| formula | space group | method | elastic constant (C11) [GPa] | elastic constant (C12) [GPa] | elastic constant (C13) [GPa] | elastic constant (C22) [GPa] | elastic constant (C23) [GPa] | elastic constant (C33) [GPa] |
|---|---|---|---|---|---|---|---|---|
| HfGaAl | Imma | r²SCAN | 260 | 71.3 | 57.1 | 254 | 59.1 | 267 |
| MgPdZn2 | Pmmn | r²SCAN | 196 | 65.2 | 65.3 | 162 | 74.7 | 143 |